Simulation summary

With r2SCAN meta-GGA, we obtain for ThCu2Zn9 in I41/amd, #141 a cell volume (48 atoms) of 720.5 Å³.